Calculated properties

Task: estimate the r2SCAN meta-GGA result for α-GaF$_3$.
Answer: vibrational entropy (50 K) 4.0 J/(mol K), vibrational entropy (100 K) 18.8 J/(mol K), vibrational entropy (200 K) 53.6 J/(mol K), vibrational entropy (298 K) 83.2 J/(mol K), vibrational entropy (600 K) 145.2 J/(mol K) and vibrational entropy (1000 K) 194.4 J/(mol K)
In the lab, it shows a standard entropy of 96 J/(mol K) (298.15 K).